Calculated properties

Q: What does r2SCAN with spin–orbit coupling give for RuBa₃NaO₆ (R3̄c, #167)?
A: The O orbital moment for magnetization along the c axis is 0.003 μB and the orbital magnetic moment of oxygen with spins along the a axis is 0.003 μB.

Task: estimate the PBEsol result for Ir2CoPdSi2 (P3m1).
Answer: mean atomic volume 12.9 Å3/atom

Q: What does r2SCAN give for Y5CoAg2 (Pbam)?
A: The spectral reflectance R(λ) at 450 nm is 53 %, the spectral reflectance R(λ) at 550 nm is 56 %, the spectral reflectance R(λ) at 633 nm is 56 % and the spectral reflectance R(λ) at 650 nm is 56 %.

Q: What does r2SCAN+U give for NiMgGeO₄ (Pnma, #62)?
A: The shear modulus of elasticity is 71 GPa and the E-modulus is 180 GPa.